crystal  symmetry  system  method  remark  result
Ta32Se5S8  C2/m  -  r2SCAN+rVV10  -  density 13.54 g/cm³; energy above competing phases 40 meV/atom; cohesive energy 7.32 eV/atom; states at Fermi level 0.45 per eV per atom
melt-quenched amorphous In0.62Ga0.22Zn0.16O1.42  -  -  r2SCAN+rVV10  a learned potential made the glass  density 6.354 g/cm³; Young's modulus 103.529 GPa; mean coordination of the cations 5.139; mean bond length 2.084 Å; formation energy -1.797 eV/atom
Heusler AlHfCu2  -  -  DFT-r2SCAN  -  density 9.45 g/cm³; energy above competing phases 14 meV/atom; cohesive energy 4.79 eV/atom; states at Fermi level 0.28 per eV per atom
orthorhombic In2Zn3N4  C2221  -  DFT-r2SCAN  -  density 6.60 g/cm³; energy above competing phases 92 meV/atom; cohesive energy 3.12 eV/atom; states at Fermi level 0.00 per eV per atom
amorphous Cu75Zr25  -  -  DFT-r2SCAN  a learned potential made the glass  density 8.113 g/cm³; formation energy -0.068 eV/atom
orthorhombic TiGeO4  Pmma  2/2 SL  DFT-r2SCAN  -  density 4.645 g/cm³; mean distance to the nearest neighbour 1.897 Å; lattice constant a 3.743 Å; lattice constant b 3.704 Å; lattice constant c 9.516 Å; mean distance from Ti to its 6 nearest neighbours 1.950 Å
Mn2FeIr5  Amm2  -  DFT-r2SCAN  -  density 17.10 g/cm³; energy above competing phases 70 meV/atom; cohesive energy 6.05 eV/atom; states at Fermi level 0.76 per eV per atom
tetragonal MnAgOS  P4/nmm  -  DFT-r2SCAN  -  density 5.40 g/cm³
monoclinic GeTaSe4  P2/c  -  r2SCAN+rVV10  -  density 6.09 g/cm³; energy above competing phases 31 meV/atom; cohesive energy 4.46 eV/atom; states at Fermi level 0.15 per eV per atom
rhombohedral RhPd3LiCs2Te6  R-3m  -  r2SCAN+rVV10  -  density 6.38 g/cm³; cohesive energy 3.58 eV/atom
BaSeI  Immm  -  DFT-HSE06  -  density 4.555 g/cm³; mean distance to the nearest neighbour 3.079 Å; lattice constant a 4.667 Å; lattice constant b 6.827 Å; lattice constant c 15.71 Å; mean distance from the I site to its 4 nearest neighbours 3.538 Å
melt-quenched amorphous In0.65Ge0.22Hf0.13O1.675  -  -  r2SCAN+rVV10  a learned potential made the glass  density 6.68 g/cm³